Crystal  Symmetry  Method  Remark  Result
F₃H₆O₃V  R3m  LDA+U  other calculations of this phase find no net moment  net magnetic moment 2.00 μB/formula unit
O₄TaTi  P-4m2  optB86b-vdW+U  another spin order may be lower  magnetic moment 0.99 μB/formula unit
NOSc₂  Fd-3m  r2SCAN  -  total magnetic moment per formula unit 0.00 μB
Gd₃O₁₂Y₅  P1  r2SCAN  the magnetic order is undecided  magnetic moment 7.0 μB per formula unit
RbBiO3  R-3  r2SCAN  -  magnetic moment 0.00 μB/formula unit
thallium monotelluride (TlTe)  I4/mcm  r2SCAN+rVV10  -  total spin moment per formula unit 0.00 μB
O₈P₂SrV  C2/m  HSE06  other calculations of this phase find no net moment  M_tot 1.00 μB per formula unit
1T-iron(II) chloride  -  r2SCAN+rVV10  the magnetic order is undecided  total spin moment 4.00 μB/formula unit